Computed values

According to GGA-PBEsol, LiBaYICl5 (space group P1) has a conventional cell volume of 268.2 Å³, a number of formula units Z of 1 and a volume per atom of 29.80 Å³.
At the HISS level, LaRu2GeAs (space group I4mm) shows a conventional cell volume (10 atoms) of 182.7 Å³.
According to GFN1-xTB (tight binding), Ga2AlPAs2 (space group Imm2) has a conventional cell volume (Z = 2) of 272.7 Å³.
According to r²SCAN, YAgSe2 (space group Cm) has a conventional cell volume (16 atoms) of 392.6 Å³.
According to HSE, Li2S (space group P63/mmc) has a conventional cell volume of 83.58 Å³, a number of formula units Z of 2 and a volume per atom of 13.93 Å³.
At the r²SCAN level, HfZrCSb (space group P63mc) shows a conventional cell volume of 141.5 Å³, a number of atoms in the cell of 8 and a volume per atom of 17.69 Å³.
According to HSE, VMoNi10 (space group P-1) has a conventional cell volume of 130.7 Å³ and a number of formula units Z of 1.
At the r²SCAN level, Cu2In (space group C2/m) shows a conventional cell volume of 180.0 Å³ and a number of atoms in the cell of 12.
According to r²SCAN+D3(BJ), Sb2STe2 (space group R-3m) has a conventional cell volume (hexagonal axes) of 446.6 Å³ and a number of atoms in the cell of 15.
According to GGA-PBE, ZnCuIn4O8 (space group F-43m) has a conventional cell volume (Z = 4) of 736.1 Å³ and a volume per atom of 13.14 Å³.
At the r²SCAN+SOC level, Ta2Mo3W (space group Cmmm) shows a conventional cell volume (12 atoms) of 196.0 Å³.
According to r²SCAN+D3(BJ)-ATM+SOC, Te (space group C2) has a conventional cell volume (6 atoms) of 209.0 Å³.
At the N12 level, NbCrMo4 (space group P2/m) shows a conventional cell volume (Z = 1) of 90.78 Å³.
At the r²SCAN level, Y4N3S (space group P63/mmc) shows a conventional cell volume of 259.5 Å³ and a number of formula units Z of 2.
According to GGA-PBEsol, Pd3Ni2GeSi4 (space group Amm2) has a conventional cell volume of 282.8 Å³, a number of atoms in the cell of 20 and a volume per atom of 14.14 Å³.
At the HSE06+D3(BJ) level, Y4TeSe3At4 (space group Cm) shows a conventional cell volume of 812.1 Å³, a number of formula units Z of 2 and a volume per atom of 33.84 Å³.
At the GGA-PBEsol level, Zr2Ta2Pt (space group I4/mmm) shows a conventional cell volume (10 atoms) of 185.2 Å³.
At the GGA-PBEsol level, PdAg7 (space group Fm-3m) shows a conventional cell volume of 522.3 Å³, a number of atoms in the cell of 32 and a volume per atom of 16.32 Å³.
According to r²SCAN, Mg3MnTe4 (space group P-4m2) has a conventional cell volume (8 atoms) of 265.7 Å³ and a volume per atom of 33.21 Å³.
According to GGA-PBEsol, Pd5Ni4 (space group C2/m) has a conventional cell volume of 231.4 Å³ and a number of atoms in the cell of 18.
According to r²SCAN+D3(BJ), RuGe2 (space group I4/mcm) has a conventional cell volume (12 atoms) of 183.6 Å³.
At the AM05 level, zinc-blende InP (space group F-43m) shows a conventional cell volume of 206.9 Å³, a number of atoms in the cell of 8 and a volume per atom of 25.87 Å³.
According to PET-OMat-S (machine-learned potential), TaTiC (space group R3m) has a conventional cell volume (hexagonal axes) of 122.8 Å³ and a number of atoms in the cell of 9.
According to PET-MAD-S 1.6 (machine-learned potential), B2 WMo has a conventional cell volume of 31.81 Å³, a number of atoms in the cell of 2 and a volume per atom of 15.91 Å³.
According to r²SCAN+D3(BJ), InGa3B4Se8 (space group P3m1) has a conventional cell volume (16 atoms) of 327.3 Å³ and a volume per atom of 20.46 Å³.
According to LDA, GeSi11 (space group C2) has a conventional cell volume of 479.7 Å³, a number of formula units Z of 2 and a volume per atom of 19.99 Å³.
According to BLYP, MgHg2Te3 (space group P-3m1) has a conventional cell volume of 180.3 Å³ and a number of formula units Z of 1.
According to r²SCAN, ReO3 (space group P6/mmm) has a conventional cell volume of 173.0 Å³, a number of atoms in the cell of 12 and a volume per atom of 14.42 Å³.
According to LDA, Mg2NiO4 (space group Imma) has a conventional cell volume (28 atoms) of 276.3 Å³ and a volume per atom of 9.869 Å³.
At the GGA-PBE level, Co2NiAl3 (space group P-3m1) shows a conventional cell volume of 70.99 Å³ and a number of atoms in the cell of 6.
At the GGA-PBEsol level, Cd2STe (space group R3m) shows a conventional cell volume (hexagonal axes) of 351.5 Å³, a number of atoms in the cell of 12 and a volume per atom of 29.29 Å³.
At the mBEEF level, HfTiB4 (space group Pmmm) shows a conventional cell volume of 54.71 Å³ and a number of formula units Z of 1.